Calculated properties

With r²SCAN + spin-orbit coupling, we obtain for Ag2CdSiTe3Se [Cm] (remark: The undoped crystal's own electrons and holes change the coefficient by 10 μV/K or more up to 10¹⁸ per cm³ at 600 K and up to 10¹⁹ at 900 K, and the second set's often at heavier doping and lower temperature too. Those values hang on the gap, and on giving electrons and holes the same relaxation time. r2SCAN usually makes a gap too narrow. HSE06 gives these bands a gap of 1.01 eV) a undoped Seebeck coefficient (300 K) of -584 μV/K, a undoped Seebeck coefficient (600 K) of -323 μV/K and a undoped Seebeck coefficient (900 K) of -228 μV/K.
With r²SCAN + spin-orbit coupling, we obtain for pyrite-type PdN2 [Pa-3] (remark: The undoped crystal's own electrons and holes change the coefficient by 10 μV/K or more up to 10²⁰ per cm³ at 300 K, up to 10²¹ at 600 K and up to 10²¹ at 900 K, and the second set's often at heavier doping and lower temperature too. Those values hang on the gap, and on giving electrons and holes the same relaxation time. r2SCAN usually makes a gap too narrow. HSE06 gives these bands a gap of 0.16 eV) a undoped Seebeck coefficient (300 K) of 12 μV/K, a undoped Seebeck coefficient (600 K) of 9 μV/K and a undoped Seebeck coefficient (900 K) of 11 μV/K.
Calculations on the indium sulfide In₆S₇ [No. 11] with HSE06 + spin-orbit coupling yield a undoped Seebeck coefficient (best conducting, 600 K) of -217 μV/K, a undoped Seebeck coefficient (best conducting, 900 K) of -167 μV/K, a undoped Seebeck coefficient (second, 600 K) of 210 μV/K, a undoped Seebeck coefficient (second, 900 K) of 136 μV/K, a undoped Seebeck coefficient (third, 600 K) of -297 μV/K and a undoped Seebeck coefficient (third, 900 K) of -290 μV/K.
Calculations on PrRhGe3 [I4mm] with DFT-HSE06 yield a undoped Seebeck coefficient (a, 300 K) of -3 μV/K, a undoped Seebeck coefficient (a, 600 K) of -4 μV/K, a undoped Seebeck coefficient (a, 900 K) of -6 μV/K, a undoped Seebeck coefficient (c, 300 K) of 5 μV/K, a undoped Seebeck coefficient (c, 600 K) of 10 μV/K and a undoped Seebeck coefficient (c, 900 K) of 14 μV/K.
Calculations on GeNb₃S₆ [No. 193] with r²SCAN + spin-orbit coupling (remark: The undoped crystal's own electrons and holes change the coefficient by 10 μV/K or more up to 10²¹ per cm³ at 300 K, up to 10²¹ at 600 K and up to 10²¹ at 900 K, and the second set's often at heavier doping and lower temperature too. Those values hang on the overlap, and on giving electrons and holes the same relaxation time. r2SCAN can close a real gap. HSE06 gives these bands no gap) yield a undoped Seebeck coefficient (300 K) of 13 μV/K, a undoped Seebeck coefficient (600 K) of 26 μV/K and a undoped Seebeck coefficient (900 K) of 38 μV/K.
Calculations on SSeZr [No. 156] with r²SCAN + spin-orbit coupling (remark: The undoped crystal's own electrons and holes change the coefficient by 10 μV/K or more up to 10¹⁹ per cm³ at 900 K, and the second set's often at heavier doping and lower temperature too. Those values hang on the gap, and on giving electrons and holes the same relaxation time. r2SCAN usually makes a gap too narrow. HSE06 gives these bands a gap of 1.19 eV) yield a undoped Seebeck coefficient (600 K) of 16 μV/K and a undoped Seebeck coefficient (900 K) of -8 μV/K.
Calculations on ordered Ba₀.₅Sr₁.₅Ge [No. 26] with r²SCAN + spin-orbit coupling (remark: The undoped crystal's own electrons and holes change the coefficient by 10 μV/K or more up to 10¹⁸ per cm³ at 600 K and up to 10¹⁹ at 900 K, and the second set's often at heavier doping and lower temperature too. Those values, of which some even have their sign reversed, hang on the gap, and on giving electrons and holes the same relaxation time. r2SCAN usually makes a gap too narrow. HSE06 gives these bands a gap of 0.54 eV) yield a undoped Seebeck coefficient (300 K) of -113 μV/K, a undoped Seebeck coefficient (600 K) of -113 μV/K and a undoped Seebeck coefficient (900 K) of -140 μV/K.
Calculations on BaS₂Te [No. 44] with r²SCAN + spin-orbit coupling (remark: The undoped crystal's own electrons and holes change the coefficient by 10 μV/K or more up to 10¹⁸ per cm³ at 900 K, and the second set's often at heavier doping and lower temperature too. Those values hang on the gap, and on giving electrons and holes the same relaxation time. r2SCAN usually makes a gap too narrow. HSE06 gives these bands a gap of 1.64 eV) yield a undoped Seebeck coefficient (a, 600 K) of 640 μV/K, a undoped Seebeck coefficient (a, 900 K) of 378 μV/K, a undoped Seebeck coefficient (b, 600 K) of 196 μV/K, a undoped Seebeck coefficient (b, 900 K) of 104 μV/K, a undoped Seebeck coefficient (c, 600 K) of -432 μV/K and a undoped Seebeck coefficient (c, 900 K) of -415 μV/K.
Calculations on In2Te3 [Imm2] with HSE06 + spin-orbit coupling yield a undoped Seebeck coefficient (600 K) of -433 μV/K and a undoped Seebeck coefficient (900 K) of -315 μV/K.
With r²SCAN + spin-orbit coupling, we obtain for TlBS3 [P21/c] a undoped Seebeck coefficient (second, 900 K) of -600 μV/K.
With r²SCAN + spin-orbit coupling, we obtain for the rubidium platinum arsenide Rb₂PtAs₂ [No. 63] (remark: The undoped crystal's own electrons and holes change the coefficient by 10 μV/K or more up to 10¹⁹ per cm³ at 600 K and up to 10²⁰ at 900 K, and the second set's often at heavier doping and lower temperature too. Those values, of which some even have their sign reversed, hang on the gap, and on giving electrons and holes the same relaxation time. r2SCAN usually makes a gap too narrow) a undoped Seebeck coefficient (300 K) of -45 μV/K, a undoped Seebeck coefficient (600 K) of -27 μV/K and a undoped Seebeck coefficient (900 K) of -30 μV/K.
Calculations on the strontium calcium aluminum arsenide Sr₂CaAl₂As₄ [No. 12] with HSE06 + spin-orbit coupling yield a undoped Seebeck coefficient (600 K) of -239 μV/K and a undoped Seebeck coefficient (900 K) of -180 μV/K.
Calculations on PbNb3S6 [P63/mcm] with HSE06 + spin-orbit coupling yield a undoped Seebeck coefficient (300 K) of 12 μV/K, a undoped Seebeck coefficient (600 K) of 23 μV/K and a undoped Seebeck coefficient (900 K) of 34 μV/K.
With r²SCAN + spin-orbit coupling, we obtain for Sc2O2Se [P63/mmc] a undoped Seebeck coefficient (900 K) of 50 μV/K.
Calculations on TaMnFeGe [F-43m] with r²SCAN + spin-orbit coupling (remark: The undoped crystal's own electrons and holes change the coefficient by 10 μV/K or more up to 10¹⁸ per cm³ at 600 K and up to 10¹⁹ at 900 K, and the second set's often at heavier doping and lower temperature too. Those values hang on the gap, and on giving electrons and holes the same relaxation time. HSE06 gives these bands a gap of 1.21 eV) yield a undoped Seebeck coefficient (300 K) of -95 μV/K, a undoped Seebeck coefficient (600 K) of 192 μV/K and a undoped Seebeck coefficient (900 K) of 198 μV/K.
With r²SCAN + spin-orbit coupling, we obtain for Cu₂GeS₂Se₂Zn [No. 42] (remark: The undoped crystal's own electrons and holes change the coefficient by 10 μV/K or more up to 10¹⁸ per cm³ at 600 K and up to 10¹⁹ at 900 K, and the second set's often at heavier doping and lower temperature too. Those values, of which some even have their sign reversed, hang on the gap, and on giving electrons and holes the same relaxation time. r2SCAN usually makes a gap too narrow. HSE06 gives these bands a gap of 1.13 eV) a undoped Seebeck coefficient (300 K) of -386 μV/K, a undoped Seebeck coefficient (600 K) of -211 μV/K and a undoped Seebeck coefficient (900 K) of -140 μV/K.
Calculations on the silver vanadium oxide Ag₃VO₄ [No. 121] with r²SCAN + spin-orbit coupling (remark: The undoped crystal's own electrons and holes change the coefficient by 10 μV/K or more up to 10¹⁸ per cm³ at 600 K and up to 10¹⁹ at 900 K, and the second set's often at heavier doping and lower temperature too. Those values, of which some even have their sign reversed, hang on the gap, and on giving electrons and holes the same relaxation time. r2SCAN usually makes a gap too narrow. HSE06 gives these bands a gap of 1.98 eV) yield a undoped Seebeck coefficient (a, 600 K) of -342 μV/K, a undoped Seebeck coefficient (a, 900 K) of -289 μV/K, a undoped Seebeck coefficient (c, 600 K) of -566 μV/K and a undoped Seebeck coefficient (c, 900 K) of -439 μV/K.
With HSE06 + spin-orbit coupling, we obtain for OSb₂Sr₂Zn₂ [No. 194] a undoped Seebeck coefficient (600 K) of 7 μV/K and a undoped Seebeck coefficient (900 K) of -64 μV/K.
With HSE06 + spin-orbit coupling, we obtain for Ag₂S₂SnTe₂Zn [No. 42] a undoped Seebeck coefficient (c, 300 K) of -417 μV/K, a undoped Seebeck coefficient (c, 600 K) of -243 μV/K and a undoped Seebeck coefficient (c, 900 K) of -203 μV/K.
With HSE06 + spin-orbit coupling, we obtain for BrMoTe₄ [No. 2] a undoped Seebeck coefficient (600 K) of -479 μV/K and a undoped Seebeck coefficient (900 K) of -344 μV/K.
With r²SCAN + spin-orbit coupling, we obtain for the copper gallium iodide CuGaI₄ [No. 82] a undoped Seebeck coefficient (a, 900 K) of -357 μV/K and a undoped Seebeck coefficient (c, 900 K) of 373 μV/K.
With r²SCAN + spin-orbit coupling, we obtain for the scandium indium selenide ScInSe₂ [No. 166] (remark: The undoped crystal's own electrons and holes change the coefficient by 10 μV/K or more up to 10¹⁹ per cm³ at 600 K and up to 10¹⁹ at 900 K, and the second set's often at heavier doping and lower temperature too. Those values hang on the gap, and on giving electrons and holes the same relaxation time. r2SCAN usually makes a gap too narrow. HSE06 gives these bands a gap of 0.44 eV) a undoped Seebeck coefficient (300 K) of 228 μV/K, a undoped Seebeck coefficient (600 K) of 121 μV/K and a undoped Seebeck coefficient (900 K) of 85 μV/K.
Calculations on TmMgGa intermetallic [No. 189] with DFT-HSE06 yield a undoped Seebeck coefficient (300 K) of -16 μV/K, a undoped Seebeck coefficient (600 K) of -29 μV/K and a undoped Seebeck coefficient (900 K) of -36 μV/K.
Calculations on the tin oxide Sn₂O₃ [No. 12] with r²SCAN + spin-orbit coupling yield a undoped Seebeck coefficient (best conducting, 900 K) of -143 μV/K, a undoped Seebeck coefficient (second, 900 K) of -546 μV/K and a undoped Seebeck coefficient (third, 900 K) of -773 μV/K.